Compound  Symmetry  Functional  N(EF) [per eV per atom]
Ga₄InIr₃Sr₂  P4̄m2, No. 115  r2SCAN meta-GGA  0.46
Y2Sb2O  C2/m  r2SCAN+rVV10  0.18
AlGa₂Ba₂  C2/m, No. 12  r2SCAN meta-GGA  0.46
HfTiCr4  F-43m  r2SCAN meta-GGA  0.49
AuMgSc  P6₃/mmc, No. 194  r2SCAN meta-GGA  0.56
Ni12Pt2Si7  P-6  r2SCAN meta-GGA  0.38
AuPd₃Sr₂As₄  P4̄m2, No. 115  r2SCAN meta-GGA  0.33
BiIn₂Pt₉  P4/mmm, No. 123  r2SCAN meta-GGA  0.48
zinc-blende BiGa  -  r2SCAN+rVV10  0.051
Cu₂Na₂Se₃  C2/m, No. 12  r2SCAN meta-GGA  0.53
CaLa2Au8  C2/m  r2SCAN meta-GGA  0.27
Ag2InF6  P21/c  r2SCAN meta-GGA  0.21